Computed values

r2SCAN run on intermetallic MgRuBi [I4/mmm] finished: interband imaginary permittivity ε″ at 3 eV = 12, interband imaginary permittivity ε″ at 5 eV = 12
r2SCAN run on RhPdGa2 [P4/mmm] finished: interband imaginary permittivity ε″ at 3 eV = 13, interband imaginary permittivity ε″ at 5 eV = 6.5
r²SCAN+rVV10 run on K2BaInAs2 [Pmc21] finished: interband imaginary permittivity ε″ at 3 eV = 9.2, interband imaginary permittivity ε″ at 5 eV = 5.9
r2SCAN run on intermetallic BaAuGa [P213] finished: interband imaginary permittivity ε″ at 3 eV = 9.5, interband imaginary permittivity ε″ at 5 eV = 4.0
r2SCAN run on CmSi2 [I41/amd] finished: interband imaginary permittivity ε″ at 3 eV = 16, interband imaginary permittivity ε″ at 5 eV = 11
r2SCAN run on intermetallic PdZn2 [Cmcm] finished: interband imaginary permittivity ε″ at 3 eV = 8.5, interband imaginary permittivity ε″ at 5 eV = 6.9
r²SCAN+rVV10 run on Ag3Bi3SnSe8 [R-3m] finished: interband imaginary permittivity ε″ at 3 eV = 26, interband imaginary permittivity ε″ at 5 eV = 4.6
r2SCAN run on hafnium oxide Hf6O [P-31m] finished: interband imaginary permittivity ε″ at 3 eV = 17, interband imaginary permittivity ε″ at 5 eV = 6.7
r2SCAN run on intermetallic Sc2RhPd [P4/mmm] finished: interband imaginary permittivity ε″ at 0.5 eV = 59, interband imaginary permittivity ε″ at 0.75 eV = 41, interband imaginary permittivity ε″ at 1 eV = 21, interband imaginary permittivity ε″ at 1.25 eV = 13, interband imaginary permittivity ε″ at 1.5 eV = 9.6, interband imaginary permittivity ε″ at 2 eV = 9.1
r²SCAN+rVV10 run on Ca2MgZnBi4 [I-4m2] finished: interband imaginary permittivity ε″ at 3 eV = 22, interband imaginary permittivity ε″ at 5 eV = 6.5
r2SCAN run on scandium platinum arsenide ScPtAs [F-43m] finished: interband imaginary permittivity ε″ at 3 eV = 19, interband imaginary permittivity ε″ at 5 eV = 9.1
r2SCAN run on lead sulfide PbS [Pm-3m] finished: interband imaginary permittivity ε″ at 0.5 eV = 0.30, interband imaginary permittivity ε″ at 0.75 eV = 0.25, interband imaginary permittivity ε″ at 1 eV = 1.0, interband imaginary permittivity ε″ at 1.25 eV = 2.1, interband imaginary permittivity ε″ at 1.5 eV = 3.9, interband imaginary permittivity ε″ at 2 eV = 6.3
r2SCAN run on lanthanum magnesium iridium germanide LaMgIr2Ge2 [P-3m1] finished: interband imaginary permittivity ε″ at 0.5 eV = 46, interband imaginary permittivity ε″ at 0.75 eV = 25, interband imaginary permittivity ε″ at 1 eV = 13, interband imaginary permittivity ε″ at 1.25 eV = 11, interband imaginary permittivity ε″ at 1.5 eV = 15, interband imaginary permittivity ε″ at 2 eV = 17
r2SCAN run on LaTaSi3 [P63/mmc] finished: interband imaginary permittivity ε″ at 3 eV = 22, interband imaginary permittivity ε″ at 5 eV = 13
r2SCAN run on intermetallic Mg6ZnGa2 [Immm] finished: interband imaginary permittivity ε″ at 0.5 eV = 81, interband imaginary permittivity ε″ at 0.75 eV = 43, interband imaginary permittivity ε″ at 1 eV = 24, interband imaginary permittivity ε″ at 1.25 eV = 12, interband imaginary permittivity ε″ at 1.5 eV = 6.4, interband imaginary permittivity ε″ at 2 eV = 4.7
r2SCAN run on intermetallic La6Ru2RhPt [R3] finished: interband imaginary permittivity ε″ at 3 eV = 16, interband imaginary permittivity ε″ at 5 eV = 7.1
r2SCAN run on intermetallic Zr12CuAl3 [P4/mmm] finished: interband imaginary permittivity ε″ at 0.5 eV = 72, interband imaginary permittivity ε″ at 0.75 eV = 67, interband imaginary permittivity ε″ at 1 eV = 54, interband imaginary permittivity ε″ at 1.25 eV = 41, interband imaginary permittivity ε″ at 1.5 eV = 34, interband imaginary permittivity ε″ at 2 eV = 21
r2SCAN run on intermetallic PtCuAu2 [R3m] finished: interband imaginary permittivity ε″ at 0.5 eV = 73, interband imaginary permittivity ε″ at 0.75 eV = 48, interband imaginary permittivity ε″ at 1 eV = 24, interband imaginary permittivity ε″ at 1.25 eV = 20, interband imaginary permittivity ε″ at 1.5 eV = 16, interband imaginary permittivity ε″ at 2 eV = 13
r2SCAN run on Hf2NiPdCu2Al2 [P-4m2] finished: interband imaginary permittivity ε″ at 3 eV = 13, interband imaginary permittivity ε″ at 5 eV = 12
r2SCAN run on europium zinc arsenide Eu2Zn2As3 [C2/m] finished: interband imaginary permittivity ε″ at 3 eV = 12, interband imaginary permittivity ε″ at 5 eV = 11
r2SCAN run on palladium phosphide Pd3P [Pnma] finished: interband imaginary permittivity ε″ at 0.5 eV = 66, interband imaginary permittivity ε″ at 0.75 eV = 42, interband imaginary permittivity ε″ at 1 eV = 31, interband imaginary permittivity ε″ at 1.25 eV = 29, interband imaginary permittivity ε″ at 1.5 eV = 28, interband imaginary permittivity ε″ at 2 eV = 17
r2SCAN run on zirconium chromium silicide Zr2Cr4Si5 [Ibam] finished: interband imaginary permittivity ε″ at 0.5 eV = 55, interband imaginary permittivity ε″ at 0.75 eV = 41, interband imaginary permittivity ε″ at 1 eV = 35, interband imaginary permittivity ε″ at 1.25 eV = 28, interband imaginary permittivity ε″ at 1.5 eV = 25, interband imaginary permittivity ε″ at 2 eV = 21
r2SCAN run on intermetallic SrAu4Zn2 [I4/mmm] finished: interband imaginary permittivity ε″ at 3 eV = 6.4, interband imaginary permittivity ε″ at 5 eV = 4.5
r2SCAN run on PtGa3 [Cmcm] finished: interband imaginary permittivity ε″ at 3 eV = 21, interband imaginary permittivity ε″ at 5 eV = 7.6